DFT results

Calculations on the titanium iron cobalt germanide TiFeCoGe in F-43m, #216 (at the lattice parameters of CrFeCoGe) with DFT (r2SCAN) yield an elastic constant C12 of 228.8 GPa, an elastic constant C44 of 148.0 GPa, a largest spin moment on one atom of 0.792 μB, a Poisson's ratio (Hill average) of 0.334, a longitudinal speed of sound in a polycrystal of 6.812 km/s and a transverse speed of sound in a polycrystal of 3.402 km/s.